DFT results

[r²SCAN+rVV10] Na2InGaTe4 (space group I-4, No. 82): formation energy per atom = -0.7 eV per atom
[r2SCAN] LiMn2H4 (space group Fd-3m): volumetric mass density = 3.69 g/cm³, energy relative to competing phases = 40 meV per atom, crystal binding energy relative to isolated atoms = 2.62 eV per atom, N(E_F) = 0.27 per eV per atom
[HSE06] RuCo2NiAl4 (space group C2, No. 5): mean density of states in a window of roughly ±0.4 eV centred on E_F = 0.214 states/eV per atom, spin polarization P close to the Fermi level = 14.32 %, largest on-site spin moment = 1.219 Bohr magnetons
[r2SCAN] Sr5Ga2Bi (space group I4/mcm, No. 140): elastic shear modulus = 18.5 GPa, Young's modulus (Y) = 45.3 GPa, Poisson ratio = 0.22, volumetric mass density = 4.55 g/cm³, K = 27.3 GPa, A^U = 0.50
[r²SCAN+rVV10] NaHg2F8 (space group C2/m, No. 12): avg. Bader charge (Na) = 0.91 e, avg. Bader charge (Hg) = 1.76 e, avg. Bader charge (F) = -0.55 e
[r²SCAN shifted to the HSE06 gap] Na2BiPuS4 (space group P2/m): zero-frequency electronic refractive index = 2.44, high-frequency dielectric constant ε_∞ = 5.95, real refractive index (589 nm) = 2.58, Δn (long-wavelength limit) = 0.210, birefringence value (Δn) at λ = 589 nm = 0.268, photon energy hν at the 1 per micron onset of direct absorption = 2.84 eV
[r2SCAN] AuAgIn (space group I4mm), (110) surface, 9.0 Å film: calculated band gap = 0.0 eV
[r²SCAN with HSE06 band edges] Ca3Ga2N4 (space group C2/c, No. 15), N_i center, under the most favorable growth conditions for the defect: formation energy with the Fermi level at midgap = 2.78 eV
[r²SCAN+U] usovite-type Ba2CaCoV2F14: n(Ba 5p) per atom summed over filled states = 6.0, barium 5p band centre (filled states only, valence band top at zero) = -11.63 eV, n(Co 3d) per atom summed over filled states = 7.1, cobalt 3d band centre (filled states only, valence band top at zero) = -2.85 eV, n(V 3d) per atom summed over filled states = 2.9, vanadium 3d band centre (filled states only, valence band top at zero) = -2.38 eV
[N12] NbNi2Ga (space group Fm-3m, No. 225), at the lattice parameters of VNi2Ga: net spin moment = 0.0 μ_B/atom
[r2SCAN] 6-manganese tetraphosphide: n(Mn 3d) per atom summed over filled states = 6.2, manganese 3d band centre (filled states only, valence band top at zero) = -1.85 eV, n(P 3p) per atom summed over filled states = 3.4, phosphorus 3p band centre (filled states only, valence band top at zero) = -4.97 eV
[LDA] NaPtBi (space group P63/mmc, No. 194): volumetric mass density = 11.76 g/cm³, energy relative to competing phases = 12 meV per atom, N(E_F) = 0.35 per eV per atom
[strained cells' stresses (r²SCAN)] Cu4MgNb2Te8 (space group I-4m2, No. 119), temperature: 600, bands: hse06, carriers: holes, doping: 19: longitudinal elastic modulus (AMSET input) = 38 GPa
[r²SCAN+U] CsCo(SeO4)2 (space group P-1, No. 2): EFG V_zz (Cs) = 6.10 ×10²¹ V/m², EFG asymmetry parameter η at the Cs site = 0.08, size of the Cs NMR quadrupolar coupling C_Q = 0.506 MHz, highest NQR transition frequency for Cs = 0.108 MHz, EFG V_zz (Co) = 21.4 ×10²¹ V/m², EFG asymmetry parameter η at the Co site = 0.05
[PET-OMat-S (machine-learned potential)] W3Ni4 (space group I4/mmm): lowest optical phonon frequency at Γ (imaginary shown as negative) = 48.58 cm-1
[PBEsol] CsAgSn2O3 (space group C2): lowest optical phonon frequency at Γ (imaginary shown as negative) = 28.04 cm-1, mean electronic dielectric constant ε_∞ = 5.798, direction-averaged n(0) = 2.408